{"compound": "c-silicon", "method": "Tersoff (force field)", "cell volume (8 atoms) [Å³]": 160.3, "volume per atom [Å³]": 20.04}